Calculated properties

At the optB88-vdW level, beta-brass (CuZn) (Pm-3m) shows a mean density of states in a window of roughly ±0.2 eV centred on EF of 0.251 states/eV per atom and a mean magnitude of the group velocity on the Fermi surface of 13.04 10⁵ m/s. At the r2SCAN+SOC level, trigonal C3Si2W (P3m1) shows a mean density of states in a window of roughly ±0.2 eV centred on EF of 0.238 states/eV per atom. According to DFT (LDA), B1 CNb (at 6 GPa) has a mean density of states in a window of roughly ±0.2 eV centred on EF of 0.348 states/eV per atom, a mean magnitude of the group velocity on the Fermi surface of 8.385 10⁵ m/s, an isotropic shear modulus μ (Hill approximation) of 239.6 GPa, an E_VRH of 588.0 GPa, a single-crystal elastic constant C11 of 808.6 GPa and a single-crystal elastic constant C12 of 134.7 GPa. When CNb (Fm-3m) at ambient pressure is measured, the shear modulus is 182 GPa and the Young's modulus is 580 GPa. When CNb (rock salt, Fm-3m) at ambient pressure is measured, the C11 is 620 GPa (single crystal) and the C12 is 200 GPa (single crystal). At the DFT (r2SCAN) level, cubic Cr3Sn (Pm-3n) shows a mean density of states in a window of roughly ±0.2 eV centred on EF of 0.895 states/eV per atom. At the revPBE level, trigonal CNNbTi (P3m1) shows a mean density of states in a window of roughly ±0.2 eV centred on EF of 0.458 states/eV per atom and a mean magnitude of the group velocity on the Fermi surface of 3.191 10⁵ m/s. According to DFT (LDA), tetragonal O2Ru (P4_2/mnm) (+1% biaxial strain in the (001) plane) has a mean density of states in a window of roughly ±0.2 eV centred on EF of 0.601 states/eV per atom, a strain energy Es of 2.495 meV atom⁻¹ and a ⟨σ∥⟩ (tension positive) of 4.288 GPa. According to WC, trigonal Al3N2P (P3m1) has a mean density of states in a window of roughly ±0.2 eV centred on EF of 0.122 states/eV per atom. At the DFT (r2SCAN) level, Rb (Im-3m) shows a mean density of states in a window of roughly ±0.2 eV centred on EF of 0.830 states/eV per atom, a mean magnitude of the group velocity on the Fermi surface of 8.112 10⁵ m/s, a ħω_p (directional average) of 3.831 eV and a ρ0λ averaged over transport directions of 26.33 10⁻¹⁶ Ω m². Experimentally, it has a plasma energy of 3.65 eV (from optical plasma edge, core polarisation neglected). According to LAK, cubic InPt3 (Pm-3m) (on the lattice of Ag3In) has a mean density of states in a window of roughly ±0.2 eV centred on EF of 0.971 states/eV per atom and a mean magnitude of the group velocity on the Fermi surface of 3.239 10⁵ m/s. At the DFT (PBEsol) level, FeSi-type RhSn (remark: doubtful) shows a mean density of states in a window of roughly ±0.2 eV centred on EF of 0.249 states/eV per atom. According to DFT (r2SCAN), trigonal Al2CNZr4 (P-3m1) (on the lattice of Ti4Al2CN) has a mean density of states in a window of roughly ±0.2 eV centred on EF of 0.378 states/eV per atom. At the DFT (LDA) level, YB6 (Pm-3m) (at 2.5 GPa) shows a mean density of states in a window of roughly ±0.2 eV centred on EF of 0.120 states/eV per atom. At the DFT (PBEsol) level, tetragonal Ag2NbTa (P4/mmm) (on the lattice of TaNbRu2) shows a mean density of states in a window of roughly ±0.2 eV centred on EF of 1.061 states/eV per atom, a mean magnitude of the group velocity on the Fermi surface of 3.031 10⁵ m/s, a ħω_p (directional average) of 5.217 eV, a basal-plane Drude plasma energy ħω_p of 5.354 eV, a Drude ħω_p (c-axis component) of 4.931 eV and a ρ0λ averaged over transport directions of 9.191 10⁻¹⁶ Ω m². According to r2SCAN+rVV10, a (100)-oriented surface of tetragonal As2BaCuRu (I-4m2) (8.3 Å film) has a mean density of states in a window of roughly ±0.2 eV centred on EF of 0.569 states/eV per atom. At the DFT (r2SCAN) level, tetragonal AgRu3 (I4/mmm) shows a mean density of states in a window of roughly ±0.2 eV centred on EF of 1.252 states/eV per atom and a mean magnitude of the group velocity on the Fermi surface of 3.823 10⁵ m/s. At the DFT (LDA) level, L12 Pt3Sn (+2% biaxial strain in the (001) plane, other dimensions held) shows a mean density of states in a window of roughly ±0.2 eV centred on EF of 0.298 states/eV per atom and a mean magnitude of the group velocity on the Fermi surface of 3.025 10⁵ m/s. According to SCAN, cubic AgAlIrTi (F-43m) has a mean density of states in a window of roughly ±0.2 eV centred on EF of 0.756 states/eV per atom and a mean magnitude of the group velocity on the Fermi surface of 3.164 10⁵ m/s. At the DFT (r2SCAN) level, δ-H2Ti (Fm-3m) shows a mean density of states in a window of roughly ±0.2 eV centred on EF of 0.552 states/eV per atom and a mean magnitude of the group velocity on the Fermi surface of 1.976 10⁵ m/s. At the vdW-DF-C09 level, rhombohedral ClNi3PSn2 (R3m) (-2% uniaxial strain along [11-20]) shows a mean density of states in a window of roughly ±0.2 eV centred on EF of 0.506 states/eV per atom. According to DFT (PBEsol), AuIn2 (Fm-3m) has a mean density of states in a window of roughly ±0.2 eV centred on EF of 0.342 states/eV per atom, a mean magnitude of the group velocity on the Fermi surface of 11.59 10⁵ m/s, a ħω_p (directional average) of 7.382 eV and a ρ0λ averaged over transport directions of 11.17 10⁻¹⁶ Ω m². At the DFT (LDA) level, Ti2MoCN2 (P3m1) shows a mean density of states in a window of roughly ±0.2 eV centred on EF of 0.466 states/eV per atom. At the DFT (r2SCAN) level, LuAuGe (P63mc) (on the lattice of LaAuGe) shows a mean density of states in a window of roughly ±0.2 eV centred on EF of 0.302 states/eV per atom. According to DFT (PBE), β-Zr (Im-3m) has a mean density of states in a window of roughly ±0.2 eV centred on EF of 1.844 states/eV per atom, a mean magnitude of the group velocity on the Fermi surface of 4.062 10⁵ m/s and a ΔE vs. HCP of 83.95 meV atom⁻¹. At the DFT (PBEsol) level, trigonal N2NbTa (P-3m1) shows a mean density of states in a window of roughly ±0.2 eV centred on EF of 0.186 states/eV per atom, an isotropic shear modulus μ (Hill approximation) of 218.9 GPa, an E_VRH of 544.1 GPa, a single-crystal elastic constant C11 of 645.6 GPa, a single-crystal elastic constant C12 of 233.7 GPa and a single-crystal elastic constant C13 of 188.1 GPa.